First-principles data

r2SCAN predicts that Cm$_2$ReO$_5$ in #87 has a unit cell volume (32 atoms) of 453.1 Å³.